First-principles data

* doubly substituted Pd$_8$Al$_{21}$ (Pd → Au at 8 of 16 Pd sites, Al → Bi at 4 of 42 Al sites): r²SCAN (remark: it fails the test of stability) volume change on forming from the elements -2.00 %, heat of formation -0.314 eV/atom, energy above competing phases 0.17 eV/atom
* CoSn with Zn on 5 of 12 Co sites: r²SCAN (remark: it fails the test of stability) volume change on forming from the elements -5.37 %, heat of formation 0.0478 eV/atom, energy above competing phases 0.072 eV/atom
* Pd5In3 with Al on 6 of 12 In sites: r²SCAN volume change on forming from the elements -9.98 %, heat of formation -0.721 eV/atom, energy above competing phases 0.0045 eV/atom
* doubly substituted Ag$_3$Sn (Ag → Ni at 4 of 18 Ag sites, Sn → Sb at 1 of 6 Sn sites): r²SCAN (remark: it fails the test of stability) volume change on forming from the elements -7.57 %, heat of formation 0.0142 eV/atom, energy above competing phases 0.11 eV/atom
* NiAl$_3$ with 1/8 of the Ni sublattice occupied by Ag: r²SCAN volume change on forming from the elements -0.56 %, heat of formation -0.3455 eV/atom, energy above competing phases 0.0175 eV/atom
* doubly substituted PdSn (Pd → Au at 1 of 12 Pd sites, Sn → Sb at 6 of 12 Sn sites): r²SCAN volume change on forming from the elements -8.26 %, heat of formation -0.4777 eV/atom, energy above competing phases -0.0012 eV/atom
* doubly substituted Cu$_3$Al (Cu → Ag at 4 of 18 Cu sites, Al → Zn at 3 of 6 Al sites): r²SCAN volume change on forming from the elements -2.40 %, heat of formation -0.0785 eV/atom, energy above competing phases 0.050 eV/atom
* FeSn$_2$ with 8/16 of the Sn sublattice occupied by Al: r²SCAN (remark: it fails the test of stability) volume change on forming from the elements -6.63 %, heat of formation -0.0197 eV/atom, energy above competing phases 0.091 eV/atom
* AuSn$_2$ with 4/16 of the Sn sublattice occupied by Zn: r²SCAN (remark: it fails the test of stability) volume change on forming from the elements 5.01 %, heat of formation -0.115 eV/atom, energy above competing phases 0.061 eV/atom
* doubly substituted Ni$_3$In (Ni → Pt at 4 of 18 Ni sites, In → Zn at 1 of 6 In sites): r²SCAN volume change on forming from the elements -9.77 %, heat of formation -0.164 eV/atom, energy above competing phases 0.090 eV/atom
* Pd$_5$Bi$_2$: r²SCAN volume change on forming from the elements -14.78 %, heat of formation -179.97 kJ/mol, energy above competing phases -5.60 kJ/mol, Young's modulus 79.900 GPa, bulk modulus 124.4 GPa, shear modulus 28.7 GPa
* FeSn$_2$ with 8/16 of the Sn sublattice occupied by Sb: r²SCAN (remark: it fails the test of stability) volume change on forming from the elements -15.1 %, heat of formation 0.132 eV/atom, energy above competing phases 0.16 eV/atom